First-principles data

[r2SCAN+U and HSE06] BaVP2O8 (space group No. 12): strongest infrared line = 927 cm-1, strongest infrared line's intensity = 3855 km/mol, total infrared intensity = 14418 km/mol, highest polar longitudinal frequency = 1176 cm-1
[r2SCAN+rVV10 and r2SCAN] LiH4IO6·H2O (space group No. 2): strongest infrared line = 3139 cm-1, strongest infrared line's intensity = 4275 km/mol, total infrared intensity = 17972 km/mol, highest polar longitudinal frequency = 3700 cm-1
[r²SCAN] barium iodate (space group No. 15): strongest infrared line = 727 cm-1, strongest infrared line's intensity = 1155 km/mol, total infrared intensity = 4238 km/mol, highest polar longitudinal frequency = 822 cm-1
[r²SCAN] LiYC2N4 (space group No. 60): strongest infrared line = 2086 cm-1, strongest infrared line's intensity = 7300 km/mol, total infrared intensity = 10845 km/mol, highest polar longitudinal frequency = 2251 cm-1
[r2SCAN+U+rVV10 and HSE06] potassium oxopentachloromolybdate(V) (space group No. 62): strongest infrared line = 324 cm-1, strongest infrared line's intensity = 239 km/mol, total infrared intensity = 1470 km/mol, highest polar longitudinal frequency = 1021 cm-1
[r²SCAN] SrSn4(PO4)6 (space group R-3): strongest infrared line = 1090 cm-1, strongest infrared line's intensity = 7943 km/mol, total infrared intensity = 27719 km/mol, highest polar longitudinal frequency = 1259 cm-1
[r2SCAN+rVV10 and r2SCAN] ZnBeTe2 (space group Pmn21): strongest infrared line = 412 cm-1, strongest infrared line's intensity = 268 km/mol, total infrared intensity = 1025 km/mol, highest polar longitudinal frequency = 465 cm-1
[r2SCAN+U and HSE06] Rb2Co(H2P2O7)2·2H2O (space group P-1): strongest infrared line = 2620 cm-1, strongest infrared line's intensity = 8021 km/mol, total infrared intensity = 35260 km/mol, highest polar longitudinal frequency = 3480 cm-1
[r2SCAN+rVV10 and r2SCAN] chalcopyrite SnMgSb2: strongest infrared line = 256 cm-1, strongest infrared line's intensity = 293 km/mol, total infrared intensity = 657 km/mol, highest polar longitudinal frequency = 266 cm-1
[r²SCAN] Li10PbSi2O10 (space group C2/m): strongest infrared line = 927 cm-1, strongest infrared line's intensity = 1064 km/mol, total infrared intensity = 12985 km/mol, highest polar longitudinal frequency = 1016 cm-1
[r2SCAN+rVV10 and r2SCAN] anorpiment (arsenic(III) sulfide): strongest infrared line = 306 cm-1, strongest infrared line's intensity = 390 km/mol, total infrared intensity = 1024 km/mol, highest polar longitudinal frequency = 392 cm-1
[r²SCAN] Sr5B3O9Cl (space group No. 20): strongest infrared line = 1200 cm-1, strongest infrared line's intensity = 2821 km/mol, total infrared intensity = 11497 km/mol, highest polar longitudinal frequency = 1357 cm-1
[r²SCAN] Sr2Al2SiO7 (space group P21): strongest infrared line = 804 cm-1, strongest infrared line's intensity = 651 km/mol, total infrared intensity = 7211 km/mol, highest polar longitudinal frequency = 1050 cm-1
[r²SCAN] lithium calcium silicate (space group No. 121): strongest infrared line = 889 cm-1, strongest infrared line's intensity = 1505 km/mol, total infrared intensity = 4802 km/mol, highest polar longitudinal frequency = 1002 cm-1